DFT results

DFT (r2SCAN) predicts that Ni3Sn-type Al3La has a temperature coefficient of resistance (TCR) at room temperature of 0.39 % per K, a specific electrical resistance at 77 K of 2.9 μΩ·cm, a 8 nm wire resistivity at room temperature along the best of three axes of 20 μΩ·cm, a current-weighted electron mean free path at room temperature of 11 nm, a τ_Drude (300 K) of 16 fs and a Wiedemann–Franz estimate of κe at room temperature of 29 W/m-K.

DFT (r2SCAN) predicts that SnIn2CuBa (space group I4mm, no. 107) has a temperature coefficient of resistance (TCR) at room temperature of 0.34 % per K, a specific electrical resistance at 77 K of 4.6 μΩ·cm, a 8 nm wire resistivity at room temperature along the best of three axes of 37 μΩ·cm, a current-weighted electron mean free path at room temperature of 9.6 nm, a τ_Drude (300 K) of 11 fs and a Wiedemann–Franz estimate of κe at room temperature of 33 W/m-K.

DFT (r2SCAN) gives pyrite-type PdSb2 a temperature coefficient of resistance (TCR) at room temperature of 0.35 % per K, a specific electrical resistance at 77 K of 6.6 μΩ·cm, a 8 nm wire resistivity at room temperature along the best of three axes of 75 μΩ·cm, a current-weighted electron mean free path at room temperature of 12 nm, a τ_Drude (300 K) of 16 fs and a Wiedemann–Franz estimate of κe at room temperature of 21 W/m-K.

DFT (r2SCAN) predicts that Zr2SbP (space group P6_3/mmc, no. 194) has a temperature coefficient of resistance (TCR) at room temperature of 0.38 % per K, a specific electrical resistance at 77 K of 4.0 μΩ·cm, a 8 nm wire resistivity at room temperature along the best of three axes of 66 μΩ·cm, a current-weighted electron mean free path at room temperature of 14 nm, a τ_Drude (300 K) of 26 fs and a Wiedemann–Franz estimate of κe at room temperature of 24 W/m-K.

DFT (r2SCAN) gives BaPt2 (space group Fd-3m) a temperature coefficient of resistance (TCR) at room temperature of 0.34 % per K, a specific electrical resistance at 77 K of 6.3 μΩ·cm, a 8 nm wire resistivity at room temperature along the best of three axes of 60 μΩ·cm, a current-weighted electron mean free path at room temperature of 8.9 nm, a τ_Drude (300 K) of 15 fs and a Wiedemann–Franz estimate of κe at room temperature of 25 W/m-K.

DFT (r2SCAN) gives Sn4AuNi2 (space group R-3m, no. 166) a temperature coefficient of resistance (TCR) at room temperature of 0.35 % per K, a specific electrical resistance at 77 K of 1.8 μΩ·cm, a 8 nm wire resistivity at room temperature along the best of three axes of 20 μΩ·cm, a current-weighted electron mean free path at room temperature of 14 nm, a τ_Drude (300 K) of 15 fs and a Wiedemann–Franz estimate of κe at room temperature of 74 W/m-K.

DFT (r2SCAN) predicts that Zr3MgN (space group Pm-3m, no. 221) has a temperature coefficient of resistance (TCR) at room temperature of 0.38 % per K, a specific electrical resistance at 77 K of 4.9 μΩ·cm, a 8 nm wire resistivity at room temperature along the best of three axes of 56 μΩ·cm, a current-weighted electron mean free path at room temperature of 5.1 nm, a τ_Drude (300 K) of 11 fs and a Wiedemann–Franz estimate of κe at room temperature of 22 W/m-K.